Calculated properties

Q: What does HSE06 give for Mo3Ga3B (space group Imm2) (remark: doubtful: it includes the strain energy of another functional's geometry)?
A: The ΔE_mix vs. Immm Mo₃B₄ and Immm Mo₃Ga₄ is 283.0 meV/atom.